DFT results

CrV3(PO4)6 [R3] / r2SCAN+U / magnetisation μ0M 0.082 T
Co-Pt compound CoPt4 [I4/m] / r2SCAN meta-GGA / volume-normalized absorption cross section of a small nanosphere in water (400–700 nm) 11 μm²/μm³ / volume-normalized absorption cross section of a small nanosphere in water (700–1350 nm) 2.8 μm²/μm³
TaS2(0001)/YAg(111) interface / r2SCAN+rVV10 / ideal work of separation 2.46 J/m² / shortest interatomic distance across the interface 2.57 Å / ΔΦ (TaS2 relative to YAg) 3.48 eV
rubidium praseodymium holmium telluride (Rb3Pr2HoTe6) [C2/m] / r2SCAN+rVV10 shifted to the HSE06 gap / refractive index n (λ → ∞) 2.48 / ε∞ 6.14 / RI at 589 nm 2.80 / long-wavelength Δn 0.168 / double refraction for 589 nm light 0.315 / direct optical absorption onset E_onset at 1 μm⁻¹ 2.69 eV
TlTeS3 [C2/m] / r2SCAN+rVV10 shifted to the HSE06 gap / refractive index n (λ → ∞) 3.45 / ε∞ 11.9 / RI at 589 nm 4.50 / long-wavelength Δn 0.550 / double refraction for 589 nm light 1.453 / direct optical absorption onset E_onset at 1 μm⁻¹ 1.47 eV
copper nickel rhodium oxide (Cu3Ni2RhO6) [C2/m] / HSE06 hybrid DFT / calculated VBM–CBM gap 0.00 eV
lutetium zirconium selenide (Lu2Zr2Se7) [Fd-3m] / DFT (PBEsol) (remark: without LO-TO splitting) / highest phonon wavenumber at q = 0 (without LO–TO splitting) 238 cm⁻¹
Ca-Ag-Ga compound CaAg3Ga2 [Cmmm], -1% biaxial strain parallel to (001) / HISS / DOS near EF (about ±0.2 eV) 0.244 states/eV per atom / energy relative to the unstrained structure 1.638 meV per atom / ⟨σ∥⟩ (tension positive) -1.445 GPa
nickel zinc boride (Ni21Zn2B6) [Fm-3m] / r2SCAN meta-GGA / mean atomic volume 9.6 Å³/atom
niobium sulfide (Nb14S5) [Pnma] / r2SCAN meta-GGA / optical dielectric constant (real part, 633 nm) -1.7 / Im(ε) at 633 nm 28
niobium carbide (Nb2C) [Pnma] / r2SCAN meta-GGA / energy below which phonons contribute half of the electrical resistivity at 77 K 21 meV
VH4O2Cl2 [C2/m] / DFT (PBEsol) (remark: not the ground state) / mean atomic volume 12.3 Å³/atom